First-principles data

crystal  symmetry  case  method  result
tetragonal Ta2CrB2(100) surface  P4/mbm  top layer a half-occupied layer of Cr, then B  DFT (r2SCAN)  surface relaxation Δz of the outer Cr atoms (relative to the slab center, outward positive) -0.19 Å
SrCaMgP2  Cmc21  at 600 K  r2SCAN+rVV10  upper cut-off frequency enclosing 50% of the integrated spectral thermal conductivity κ(ω) 54 cm⁻¹; upper cut-off frequency enclosing 90% of the integrated spectral thermal conductivity κ(ω) 197 cm⁻¹